* NiTa2S5 in Cmcm: r2SCAN+rVV10 energy of formation -1.06 eV per atom
* DyBi2O4I in P4/mmm: r²SCAN energy of formation -2.10 eV per atom
* Ni₈Zn₂Al₃Si₃ in R3: GGA-PBE energy of formation -0.53 eV per atom
* Ag₅Fe₃In₂S₁₀ in Pm: r2SCAN+rVV10 energy of formation -0.45 eV per atom
* KPt₂O₆ in P3̄1m: r²SCAN energy of formation -0.65 eV per atom
* Cu2SnS2 in P-3m1: r²SCAN energy of formation -0.23 eV per atom
* Ba₅(BO₃)₃Br in C222₁: r²SCAN energy of formation -3.00 eV per atom
* SrI2 in Pnnm: r2SCAN+rVV10 energy of formation -1.91 eV per atom [experiment: SrI2 (Pbca): formation enthalpy -1.928 eV/atom (298 K)]